DFT results

GW (G₀W₀@r2SCAN) gives beta-AgGaO₂ a quasiparticle weight at the valence band maximum of 0.73 and a Z(CBM) of 0.80. GW (G₀W₀@HSE06) gives TiTa₂O₆ (P4₂/mnm) a quasiparticle weight at the valence band maximum of 0.63 and a Z(CBM) of 0.77. GW (G₀W₀@r2SCAN) predicts that LaSeF (P6₃/mmc) has a quasiparticle weight at the valence band maximum of 0.79 and a Z(CBM) of 0.80. GW (G₀W₀@r2SCAN) gives Ag₂HgSnS₄ (Pmn2₁) a quasiparticle weight at the valence band maximum of 0.71 and a Z(CBM) of 0.75. GW (G₀W₀@r2SCAN) gives Cu₃Mg₂SbO₆ (R3̄c) a quasiparticle weight at the valence band maximum of 0.69 and a Z(CBM) of 0.76.